Formula & Space group & Case & Theory & Longest center-to-vertex distance in the Y coordination polyhedron [Å] & ε$_{⊥}$ (normal to the (001) plane) [%] \\
\hline
YScInN3 & Imm2 & -1.5% biaxial strain in the (001) plane & r2SCAN meta-GGA & 2.387 & 0.911 \\